First-principles data

r2SCAN+rVV10 predicts that Ti_W in hexagonal NbWIr₆ in P6̄m2 (1 in 6) has a N(E) within ~0.4 eV of E_F of 0.413 states/eV per atom.
LDA predicts that Ga_Rh in hexagonal Sr₃RhN₃ in P6₃/m (1 in 4) has a N(E) within ~0.4 eV of E_F of 0.592 states/eV per atom.
LDA predicts that orthorhombic NbRu₂CoAl₂ in Pmma has a N(E) within ~0.4 eV of E_F of 0.391 states/eV per atom and a largest atomic spin magnetic moment of 0.000 μ_B.
LDA predicts that W_Ir in Cu3Au-type TiIr₃ (16.7% W) has a N(E) within ~0.4 eV of E_F of 0.816 states/eV per atom.